Computed values

1. Cu2Pd2O3 (space group I41/amd), temperature: 900, bands: hse06, carriers: electrons, doping: 19: AMSET without the carriers' screening of phonons (r²SCAN's bands fitted to HSE06's, with spin-orbit coupling) 1/τ<sub>POP</sub> (electrons, pure crystal, 900 K) 121.5 per ps, AMSET-predicted Seebeck coefficient α at 900 K for 10¹⁹ cm⁻³ electron doping -567 uV/K